Calculated properties

compound & symmetry & functional & result \\
\hline
Cs₂KMoI₆ & Fm3̄m & r²SCAN & cell volume (40 atoms) 1853 Å³ \\
SrSnS₃ & Pnma & GGA-PBEsol & cell volume 466.9 Å³; number of atoms in the cell 20 \\
In₂GaAs₃ & P3m1 & PET-OMAD-S (machine-learned potential) & cell volume (Z = 2) 317.3 Å³ \\
Ni₂ZnAl & P4/mmm & r²SCAN & cell volume (4 atoms) 46.60 Å³; volume per atom 11.65 Å³ \\
L12 ScIn₃ & - & r²SCAN & cell volume (4 atoms) 90.60 Å³ \\
CsRb3Ni2O4 & Amm2 & HSE & cell volume (20 atoms) 484.0 Å³; volume per atom 24.20 Å³ \\
YbIr₃B₂ & P6/mmm & GGA-PBE & cell volume 80.76 Å³; number of formula units Z 1; volume per atom 13.46 Å³ \\
MoAs₂ & C2/m & MACE-MPA-0 (machine-learned potential) & cell volume 205.6 Å³; number of formula units Z 4 \\